Computed values

r²SCAN+D3(BJ) run on diindium pentatelluride(I) finished: unit cell volume = 986.9 Å³, number of atoms in the cell = 28, volume per atom = 35.25 Å³
rSCAN run on MgAl2GeN4 [Pm] finished: unit cell volume = 88.41 Å³, number of atoms in the cell = 8